First-principles data

Q: What does r2SCAN with HSE06 band edges give for Ni on Al's site in Al5C3N (P63/mmc) (site 4f at 1/3 2/3 0.05, in the growth that favours it most)?
A: The defect formation energy at mid-gap is 3.11 eV.